Calculated properties

Q: What does r²SCANh give for orthorhombic In3AlSb4 (Pmm2, orthorhombic)?
A: The volume of the unit cell is 266.6 Å³ and the number of formula units Z is 1.

Task: estimate the r2SCAN result for orthorhombic CdSiAsP (I212121, orthorhombic).
Answer: volume of the unit cell 360.7 Å³, number of atoms in the cell 16 and volume per atom 22.54 Å³

Q: What does r2SCAN give for ZnInHfN3 (R3m)?
A: The volume of the unit cell (hexagonal axes, 18 atoms) is 237.2 Å³ and the volume per atom is 13.18 Å³.

Q: What does r2SCAN give for monoclinic CaAgZn (C2/m, monoclinic)?
A: The volume of the unit cell (Z = 4) is 261.6 Å³ and the volume per atom is 21.80 Å³.

Task: estimate the HSE06 result for GeC (R3m).
Answer: volume of the unit cell (hexagonal axes, Z = 87) 2063 Å³ and volume per atom 11.86 Å³

Task: estimate the HSE12s result for rhombohedral Al3Ga2N4As (R3m, rhombohedral).
Answer: volume of the unit cell (hexagonal axes, Z = 3) 397.2 Å³

Task: estimate the PET-OMat-S (machine-learned potential) result for rhombohedral Co2PtNi2 (R3m, rhombohedral).
Answer: volume of the unit cell (hexagonal axes) 181.3 Å³, number of atoms in the cell 15 and volume per atom 12.09 Å³

Task: estimate the PET-OMat-S (machine-learned potential) result for tetragonal La5As4Sb (I4/mmm, tetragonal).
Answer: volume of the unit cell 616.6 Å³, number of atoms in the cell 20 and volume per atom 30.83 Å³

Task: estimate the r²SCAN+D3(BJ) result for trigonal Hf2Ta2CN3 (P-3m1, trigonal).
Answer: volume of the unit cell 88.66 Å³, number of formula units Z 1 and volume per atom 11.08 Å³

Q: What does SOGGA give for cubic LiAgO (F-43m, cubic)?
A: The volume of the unit cell is 148.1 Å³, the number of formula units Z is 4 and the volume per atom is 12.34 Å³.

Q: What does optB86b-vdW give for hexagonal dibarium nitride (P63mc, hexagonal)?
A: The volume of the unit cell (Z = 2) is 202.6 Å³ and the volume per atom is 33.77 Å³.

Task: estimate the PBEsol result for tetragonal Hf3Ru2Ga (P4/mmm, tetragonal).
Answer: volume of the unit cell 101.8 Å³ and number of atoms in the cell 6